Computed values

compound  space group  case  method  result
Y3Ir3Si2  Pnma  -  r²SCAN  atomic volume 19.2 Å^3/atom
Co2MnSe4  Fd-3m  -  r²SCAN  largest local spin moment inside an integration sphere 4.03 μ_B
InGeTe3  R-3  -  r²SCAN+rVV10 and r²SCAN  average energy of the polar longitudinal-optic modes 16 meV
InGaS2Se  Cmc21  sheet, 1 layer  r²SCAN+D3(BJ)-ATM  conduction band minimum below the vacuum level 4.39 eV
HfZrTiPd4As4  Pm  -  r²SCAN  stiffness coefficient c46 0.0 GPa
Sc2ZrTiP4  P2/m  -  r²SCAN  unscreened Drude plasma energy 4.51 eV; smallest principal value of unscreened ħω_p 4.29 eV; lowest volume plasmon energy Ep 18.43 eV; percentage of solar radiation absorbed by an opaque slab 53 %; visible light transmission (VLT) through a 10 nm film 36 %; spectral width of the hyperbolic regime 0.00 eV
Zr2CoPdZn  P21/m  -  r²SCAN  net spin moment 0.00 μ_B/atom
Ca3EuBi2O  I4mm  -  r²SCAN+rVV10  hole eff. mass (ab plane) 9.1 mₑ
TiMnRuSn  I-4m2  -  r²SCAN  average volume of titanium atoms by Bader partitioning 10.5 Å^3; average volume of manganese atoms by Bader partitioning 13.2 Å^3; average volume of ruthenium atoms by Bader partitioning 20.6 Å^3; average volume of tin atoms by Bader partitioning 18.9 Å^3
Tutton salt Tl2Zn(SeO4)2·6H2O  -  -  r²SCAN  E_f -1.03 eV atom⁻¹
Pt4Cu3Ga  I4/mmm  -  r²SCAN  bulk resistivity times mean free path along the axis where the product is largest 11.7 ×10⁻¹⁶ Ω m²
Ba3Al2Sb4  C2/m  -  r²SCAN+rVV10  calculated band gap 0.00 eV